Computed values

Na2CdSTe in P3m1
functional: r2SCAN
conventional cell volume: 131.8 Å³
number of formula units Z: 1
volume per atom: 26.37 Å³

wurtzite AlN in P6$_{3}$mc, No. 186
functional: PBE
conventional cell volume: 42.82 Å³
number of atoms in the cell: 4
volume per atom: 10.71 Å³

InGaS in P$\bar{3}$m1, No. 164
functional: r2SCAN+rVV10
conventional cell volume (Z = 2): 131.2 Å³

KH2Br in Pmmn
functional: r2SCAN+rVV10
conventional cell volume (Z = 2): 181.5 Å³
volume per atom: 22.69 Å³

MgGaF$_{5}$ in C222$_{1}$, No. 20
functional: r2SCAN0
conventional cell volume: 301.6 Å³
number of formula units Z: 4

ordered GaP$_{0.5}$As$_{0.5}$ in Pmc2$_{1}$, No. 26
functional: r2SCAN
conventional cell volume: 171.5 Å³
number of atoms in the cell: 8

RbNaZnTe2 in C2/c
functional: AM05
conventional cell volume (Z = 4): 697.1 Å³
volume per atom: 34.86 Å³

NaCoTaO$_{4}$ in P2$_{1}$/c, No. 14
functional: r2SCAN+U
conventional cell volume (56 atoms): 631.1 Å³

Sn$_{3}$SSe$_{2}$Te$_{3}$ in P3m1, No. 156
functional: r2SCAN+rVV10
conventional cell volume: 259.6 Å³
number of formula units Z: 1

CsAuC$_{2}$ in C2/m, No. 12
functional: GAM
conventional cell volume: 247.7 Å³
number of formula units Z: 2

Mg2SnSiO6 in R3
functional: PBE
conventional cell volume (hexagonal axes): 309.2 Å³
number of formula units Z: 3
volume per atom: 10.31 Å³

Zr$_{2}$CN in I4$_{1}$/amd, No. 141
functional: r2SCAN
conventional cell volume: 201.1 Å³
number of formula units Z: 4
volume per atom: 12.57 Å³